Calculated properties

Task: estimate the PET-MAD-S 1.6 (machine-learned potential) result for tetragonal Cd2 Po1 S1 (I-42d).
Answer: unit cell volume (16 atoms) 497.0 Å³

Q: What does r2SCAN+SOC give for rhombohedral B6 Ru12 Y1 (R-3m)?
A: The cell volume (hexagonal axes, 57 atoms) is 702.3 Å³.

Task: estimate the DFT-r2SCAN result for orthorhombic Hg5 Na1 (Cmmm).
Answer: unit cell volume 300.7 Å³ and number of formula units Z 2

Q: What does r2SCAN+U give for tetragonal Mo1 Ni4 O5 (I4/m)?
A: The conventional cell volume (Z = 2) is 197.0 Å³.

Task: estimate the DFT-PBE result for cubic Ba2 Mo1 O6 Sc1 (Fm-3m).
Answer: cell volume (40 atoms) 555.6 Å³

Q: What does DFT-r2SCAN give for cubic C3 Sr2 (I-43d)?
A: The unit cell volume (40 atoms) is 726.8 Å³.

Q: What does DFT-HSE06 give for trigonal Pb1 Si1 Sn2 (P3m1)?
A: The conventional cell volume (8 atoms) is 258.6 Å³.

Task: estimate the DFT-HSE06 result for orthorhombic Fe3 Ga3 Hf1 Ir3 Ti2 (Imm2).
Answer: unit cell volume 327.6 Å³ and number of atoms in the cell 24

Task: estimate the DFT-r2SCAN result for K2AgMgF6 (P4/mmm).
Answer: cell volume V 145.8 Å³ and number of formula units Z 1

Q: What does DFT-PBEsol give for tetragonal As4 Ge1 Hg2 Sn1 (I-4)?
A: The cell volume V is 427.1 Å³ and the number of formula units Z is 2.

Q: What does DFT-r2SCAN give for orthorhombic Eu3 In2 P4 (Pnnm)?
A: The unit cell volume (18 atoms) is 455.0 Å³.

Q: What does non-SCC DFTB (tight binding) give for alpha-cristobalite SiO2 (P41212)?
A: The cell volume (Z = 4) is 162.4 Å³.

Q: What does DFT-HSE06 give for Li2Nb2Se3S (P3m1)?
A: The unit-cell volume (8 atoms) is 138.2 Å³.

Q: What does SevenNet-0 (machine-learned potential) give for rhombohedral Au1 Pd2 V1 (R-3m)?
A: The cell volume (hexagonal axes, 12 atoms) is 186.5 Å³ and the volume per atom is 15.54 Å³.

Q: What does DFT-PBEsol give for monoclinic Ir1 Pt1 Si2 (P2<sub>1</sub>/m)?
A: The unit cell volume (Z = 2) is 116.1 Å³ and the volume per atom is 14.52 Å³.

Task: estimate the rev-vdW-DF2 result for 2H-tin(IV) sulfide (P-3m1).
Answer: unit cell volume 69.25 Å³, number of formula units Z 1 and volume per atom 23.09 Å³